Computed values

Formula  Space group  Method  Result
PdRh$_2$Y$_3$  P4/mmm  r2SCAN meta-GGA  unscreened intraband plasma energy 4.86 eV; smallest principal Drude plasma energy ħω_p 4.43 eV; lowest-energy plasmon 11.26 eV; plasmonic quality factor −ε$_1$/ε$_2$ at 633 nm 0.57; solar absorptivity of the opaque material 39 %; luminous transmittance T$_{lum}$ for a 10 nm thin film 46 %
SnAu$_2$Ag$_3$  Fddd  r2SCAN meta-GGA  unscreened intraband plasma energy 6.34 eV; smallest principal Drude plasma energy ħω_p 5.89 eV; plasmonic quality factor −ε$_1$/ε$_2$ at 633 nm 1.1; solar absorptivity of the opaque material 23 %; luminous transmittance T$_{lum}$ for a 10 nm thin film 29 %; spectral width of the hyperbolic regime 0.00 eV
AlAg$_3$Sr$_4$  Pmm2  r2SCAN meta-GGA  unscreened intraband plasma energy 3.17 eV; smallest principal Drude plasma energy ħω_p 2.39 eV; lowest-energy plasmon 8.70 eV; plasmonic quality factor −ε$_1$/ε$_2$ at 633 nm 0.75; solar absorptivity of the opaque material 34 %; luminous transmittance T$_{lum}$ for a 10 nm thin film 46 %
In$_2$AuAg$_8$  C2/m  r2SCAN meta-GGA  unscreened intraband plasma energy 7.29 eV; smallest principal Drude plasma energy ħω_p 7.08 eV; plasmonic quality factor −ε$_1$/ε$_2$ at 633 nm 1.7; solar absorptivity of the opaque material 17 %; luminous transmittance T$_{lum}$ for a 10 nm thin film 33 %; spectral width of the hyperbolic regime 0.00 eV
CrVSi$_4$  C2/m  r2SCAN meta-GGA  unscreened intraband plasma energy 3.35 eV; smallest principal Drude plasma energy ħω_p 2.43 eV; lowest-energy plasmon 21.41 eV; solar absorptivity of the opaque material 55 %; luminous transmittance T$_{lum}$ for a 10 nm thin film 27 %; spectral width of the hyperbolic regime 0.00 eV
Al$_5$PdIrSr  Imm2  r2SCAN meta-GGA  unscreened intraband plasma energy 4.77 eV; smallest principal Drude plasma energy ħω_p 3.83 eV; lowest-energy plasmon 14.91 eV; plasmonic quality factor −ε$_1$/ε$_2$ at 633 nm 0.69; solar absorptivity of the opaque material 37 %; luminous transmittance T$_{lum}$ for a 10 nm thin film 35 %
AuPd$_5$Mg$_2$  I4/mmm  r2SCAN meta-GGA  unscreened intraband plasma energy 5.29 eV; smallest principal Drude plasma energy ħω_p 5.23 eV; plasmonic quality factor −ε$_1$/ε$_2$ at 633 nm 0.28; solar absorptivity of the opaque material 34 %; luminous transmittance T$_{lum}$ for a 10 nm thin film 26 %; spectral width of the hyperbolic regime 0.00 eV
InSc$_4$N$_3$  P6$_3$/mmc  r2SCAN meta-GGA  unscreened intraband plasma energy 3.82 eV; smallest principal Drude plasma energy ħω_p 0.92 eV; lowest-energy plasmon 13.22 eV; plasmonic quality factor −ε$_1$/ε$_2$ at 633 nm 0.00; solar absorptivity of the opaque material 53 %; luminous transmittance T$_{lum}$ for a 10 nm thin film 50 %
Mo$_4$V$_5$Nb$_2$  P$\bar{1}$  r2SCAN meta-GGA  unscreened intraband plasma energy 5.56 eV; smallest principal Drude plasma energy ħω_p 4.97 eV; lowest-energy plasmon 10.92 eV; plasmonic quality factor −ε$_1$/ε$_2$ at 633 nm 0.12; solar absorptivity of the opaque material 33 %; luminous transmittance T$_{lum}$ for a 10 nm thin film 15 %
In$_3$Ni$_3$Mg$_2$  P6$_3$/mcm  r2SCAN meta-GGA  unscreened intraband plasma energy 3.93 eV; smallest principal Drude plasma energy ħω_p 3.83 eV; lowest-energy plasmon 12.78 eV; plasmonic quality factor −ε$_1$/ε$_2$ at 633 nm 0.45; solar absorptivity of the opaque material 36 %; luminous transmittance T$_{lum}$ for a 10 nm thin film 24 %
CaNiTa2N4  Cmcm  r2SCAN meta-GGA  unscreened intraband plasma energy 1.54 eV; smallest principal Drude plasma energy ħω_p 0.97 eV; lowest-energy plasmon 14.10 eV; solar absorptivity of the opaque material 61 %; luminous transmittance T$_{lum}$ for a 10 nm thin film 31 %; spectral width of the hyperbolic regime 0.26 eV
Co2RhIr  I-4m2  r2SCAN meta-GGA  unscreened intraband plasma energy 5.04 eV; plasmonic quality factor −ε$_1$/ε$_2$ at 633 nm 0.12; solar absorptivity of the opaque material 29 %; luminous transmittance T$_{lum}$ for a 10 nm thin film 8 %; spectral width of the hyperbolic regime 0.00 eV; average interband ε₂ between 800 and 2500 nm 65
Pd$_4$Sc$_5$Ge$_6$  Immm  r2SCAN meta-GGA  unscreened intraband plasma energy 2.18 eV; smallest principal Drude plasma energy ħω_p 1.67 eV; lowest-energy plasmon 16.52 eV; solar absorptivity of the opaque material 50 %; luminous transmittance T$_{lum}$ for a 10 nm thin film 21 %; spectral width of the hyperbolic regime 0.00 eV
In$_7$Ag$_5$Ba  Imm2  r2SCAN meta-GGA  unscreened intraband plasma energy 4.63 eV; smallest principal Drude plasma energy ħω_p 4.51 eV; lowest-energy plasmon 10.06 eV; plasmonic quality factor −ε$_1$/ε$_2$ at 633 nm 0.87; solar absorptivity of the opaque material 25 %; luminous transmittance T$_{lum}$ for a 10 nm thin film 18 %
Sn$_6$CuSr$_2$  Amm2  r2SCAN meta-GGA  unscreened intraband plasma energy 4.52 eV; smallest principal Drude plasma energy ħω_p 1.55 eV; lowest-energy plasmon 12.48 eV; plasmonic quality factor −ε$_1$/ε$_2$ at 633 nm 0.20; solar absorptivity of the opaque material 36 %; luminous transmittance T$_{lum}$ for a 10 nm thin film 26 %
Ta4Rh3Pd9  P-6m2  r2SCAN meta-GGA  unscreened intraband plasma energy 2.55 eV; smallest principal Drude plasma energy ħω_p 2.21 eV; lowest-energy plasmon 9.76 eV; solar absorptivity of the opaque material 42 %; luminous transmittance T$_{lum}$ for a 10 nm thin film 10 %; spectral width of the hyperbolic regime 0.00 eV
ReCeB$_4$  Pbam  r2SCAN meta-GGA  unscreened intraband plasma energy 2.07 eV; lowest-energy plasmon 19.50 eV; solar absorptivity of the opaque material 50 %; luminous transmittance T$_{lum}$ for a 10 nm thin film 25 %; spectral width of the hyperbolic regime 0.00 eV; average interband ε₂ between 800 and 2500 nm 29
SnTi$_3$  I4/mmm  r2SCAN meta-GGA  unscreened intraband plasma energy 2.35 eV; lowest-energy plasmon 16.26 eV; solar absorptivity of the opaque material 44 %; luminous transmittance T$_{lum}$ for a 10 nm thin film 22 %; average interband ε₂ between 800 and 2500 nm 37
RuBaGe$_3$  I4mm  r2SCAN meta-GGA  unscreened intraband plasma energy 3.50 eV; lowest-energy plasmon 12.81 eV; plasmonic quality factor −ε$_1$/ε$_2$ at 633 nm 0.54; solar absorptivity of the opaque material 41 %; luminous transmittance T$_{lum}$ for a 10 nm thin film 35 %; spectral width of the hyperbolic regime 0.00 eV
Zn$_3$Pd$_4$Ti  Pmma  r2SCAN meta-GGA  unscreened intraband plasma energy 3.45 eV; smallest principal Drude plasma energy ħω_p 2.70 eV; lowest-energy plasmon 11.81 eV; solar absorptivity of the opaque material 40 %; luminous transmittance T$_{lum}$ for a 10 nm thin film 19 %; spectral width of the hyperbolic regime 0.00 eV
InNiCo$_2$C  P4/mmm  r2SCAN meta-GGA  unscreened intraband plasma energy 2.83 eV; smallest principal Drude plasma energy ħω_p 2.38 eV; lowest-energy plasmon 15.67 eV; solar absorptivity of the opaque material 52 %; luminous transmittance T$_{lum}$ for a 10 nm thin film 33 %; spectral width of the hyperbolic regime 0.00 eV
Pt$_2$IrZr  P4/mmm  r2SCAN meta-GGA  unscreened intraband plasma energy 4.67 eV; smallest principal Drude plasma energy ħω_p 4.42 eV; lowest-energy plasmon 13.03 eV; solar absorptivity of the opaque material 44 %; luminous transmittance T$_{lum}$ for a 10 nm thin film 18 %; spectral width of the hyperbolic regime 0.00 eV
BiAgSbS$_4$  Imma  r²SCAN+rVV10  unscreened intraband plasma energy 1.95 eV; smallest principal Drude plasma energy ħω_p 1.79 eV; lowest-energy plasmon 16.75 eV; solar absorptivity of the opaque material 69 %; luminous transmittance T$_{lum}$ for a 10 nm thin film 54 %; spectral width of the hyperbolic regime 0.00 eV
Mg$_2$Ca  I4/mmm  r2SCAN meta-GGA  unscreened intraband plasma energy 5.68 eV; lowest-energy plasmon 9.97 eV; plasmonic quality factor −ε$_1$/ε$_2$ at 633 nm 1.5; solar absorptivity of the opaque material 23 %; luminous transmittance T$_{lum}$ for a 10 nm thin film 34 %; spectral width of the hyperbolic regime 0.00 eV
NbTi$_3$  P6$_3$/mmc  r2SCAN meta-GGA  unscreened intraband plasma energy 4.14 eV; smallest principal Drude plasma energy ħω_p 4.03 eV; lowest-energy plasmon 9.91 eV; plasmonic quality factor −ε$_1$/ε$_2$ at 633 nm 0.02; solar absorptivity of the opaque material 37 %; luminous transmittance T$_{lum}$ for a 10 nm thin film 16 %
AuHfSi  C2/m  r2SCAN meta-GGA  unscreened intraband plasma energy 3.65 eV; smallest principal Drude plasma energy ħω_p 3.14 eV; lowest-energy plasmon 16.52 eV; solar absorptivity of the opaque material 47 %; luminous transmittance T$_{lum}$ for a 10 nm thin film 21 %; spectral width of the hyperbolic regime 0.00 eV
YMg8Ag4  I4/mmm  r2SCAN meta-GGA  unscreened intraband plasma energy 4.58 eV; smallest principal Drude plasma energy ħω_p 4.47 eV; lowest-energy plasmon 9.35 eV; plasmonic quality factor −ε$_1$/ε$_2$ at 633 nm 0.88; solar absorptivity of the opaque material 25 %; luminous transmittance T$_{lum}$ for a 10 nm thin film 33 %
Al$_2$NbSc  P4/mmm  r2SCAN meta-GGA  unscreened intraband plasma energy 4.84 eV; lowest-energy plasmon 16.27 eV; plasmonic quality factor −ε$_1$/ε$_2$ at 633 nm 0.07; solar absorptivity of the opaque material 42 %; luminous transmittance T$_{lum}$ for a 10 nm thin film 30 %; spectral width of the hyperbolic regime 0.00 eV
CaY2  I4/mmm  r2SCAN meta-GGA  unscreened intraband plasma energy 2.38 eV; smallest principal Drude plasma energy ħω_p 1.68 eV; lowest-energy plasmon 10.27 eV; plasmonic quality factor −ε$_1$/ε$_2$ at 633 nm 0.43; solar absorptivity of the opaque material 41 %; luminous transmittance T$_{lum}$ for a 10 nm thin film 34 %
InAg$_2$Y$_2$  P4/mbm  r2SCAN meta-GGA  unscreened intraband plasma energy 4.06 eV; smallest principal Drude plasma energy ħω_p 3.38 eV; lowest-energy plasmon 6.18 eV; plasmonic quality factor −ε$_1$/ε$_2$ at 633 nm 0.25; solar absorptivity of the opaque material 41 %; luminous transmittance T$_{lum}$ for a 10 nm thin film 33 %
ZnAg$_3$Ca  I4mm  r2SCAN meta-GGA  unscreened intraband plasma energy 6.00 eV; smallest principal Drude plasma energy ħω_p 5.82 eV; lowest-energy plasmon 7.98 eV; plasmonic quality factor −ε$_1$/ε$_2$ at 633 nm 1.8; solar absorptivity of the opaque material 19 %; luminous transmittance T$_{lum}$ for a 10 nm thin film 41 %
IrNbTa$_{14}$  Cmmm  r2SCAN meta-GGA  unscreened intraband plasma energy 5.50 eV; smallest principal Drude plasma energy ħω_p 4.35 eV; lowest-energy plasmon 22.35 eV; plasmonic quality factor −ε$_1$/ε$_2$ at 633 nm 0.20; solar absorptivity of the opaque material 34 %; luminous transmittance T$_{lum}$ for a 10 nm thin film 25 %